L10 FePt by PBEsol (remark: not the ground state) → volume of the unit cell 26.62 Å³, number of formula units Z 1
rocksalt NiO by rigid-ion Morse (force field) (remark: not the ground state) → volume of the unit cell 73.54 Å³, number of formula units Z 4, volume per atom 9.193 Å³
WO3 [Pm-3m] by r2SCAN+SOC → volume of the unit cell 54.65 Å³, number of atoms in the cell 4
Al3Te2Se2 [C2/m] by PET-OMat-S (machine-learned potential) → volume of the unit cell 337.5 Å³, number of atoms in the cell 14
GaRh6Ta [P4/mmm, No. 123] by PBEsol → volume of the unit cell 111.5 Å³, number of atoms in the cell 8
Zr4SiC2P [P-6m2, No. 187] by HSE06 → volume of the unit cell (Z = 1) 126.6 Å³
Na2S [Pnma] by LDA → volume of the unit cell 241.0 Å³, number of atoms in the cell 12
ZrLaOS2 [Pnma, No. 62] by r2SCAN+rVV10 → volume of the unit cell 383.0 Å³, number of atoms in the cell 20, volume per atom 19.15 Å³
Sr5P3H [P63/mcm, No. 193] by r2SCAN+rVV10 → volume of the unit cell 461.2 Å³, number of formula units Z 2
MoAl12 [Im-3] by CHGNet 0.3.0 (machine-learned potential) → volume of the unit cell (Z = 2) 431.8 Å³
KLuMg6S8 [R-3m] by HSE06 → volume of the unit cell (hexagonal axes) 1123 Å³, number of formula units Z 3, volume per atom 23.39 Å³
FeSi-type OsSi [P213, No. 198] by PBE → volume of the unit cell 110.3 Å³, number of atoms in the cell 8